DFT-PBEsol gives BeTi [Pm-3m] an average linear CTE at 300 K of 7.428 10⁻⁶/K and a heat-capacity-weighted average of the mode Grüneisen parameters at 300 K of 1.112.